DFT-r2SCAN gives Nb7Pb2C6 (niobium lead carbide) (space group #164) a unit cell volume of 216.6 Å³ and a number of formula units Z of 1.
DFT-r2SCAN predicts that AlIn3Te4 (aluminum indium telluride) (space group #97) has a unit-cell volume of 513.4 Å³ and a number of formula units Z of 2.
DFT-r2SCAN predicts that CNSbZr3 (space group #164) has a cell volume V of 190.8 Å³ and a number of formula units Z of 2.
DFT-r2SCAN gives NaBa2Al2H11 (sodium barium aluminum hydride) (space group #139) a volume of the unit cell (Z = 2) of 443.5 Å³.
r²SCAN+SOC gives HfTaN2 (hafnium tantalum nitride) (space group #164) a unit-cell volume of 45.34 Å³ and a number of formula units Z of 1.
DFT-r2SCAN gives CoNiCu (space group P4/nmm) a unit-cell volume of 65.32 Å³, a number of formula units Z of 2 and a volume per atom of 10.89 Å³.
MACE-MPA-0 (machine-learned potential) predicts that RbMgScN2 (space group P-4m2) has a cell volume V (5 atoms) of 102.9 Å³.
revTPSS predicts that Pb3HgS4 (lead mercury sulfide) (space group #123) has a unit-cell volume (8 atoms) of 202.6 Å³.
BEEF-vdW gives intermetallic NbMoPtAl5 (space group #25) a unit cell volume of 124.7 Å³ and a number of atoms in the cell of 8.
DFT-r2SCAN gives K2SrWO5 (potassium strontium tungsten oxide) (space group #129) a conventional cell volume of 299.7 Å³ and a number of formula units Z of 2.
r²SCAN+U gives KNi2MnO6 (potassium nickel manganese oxide) (space group #148) a unit-cell volume (hexagonal axes) of 400.8 Å³ and a number of formula units Z of 3.
MACE-MPA-0 (machine-learned potential) predicts that cubic F3Sc has a cell volume V of 67.76 Å³ and a number of formula units Z of 1.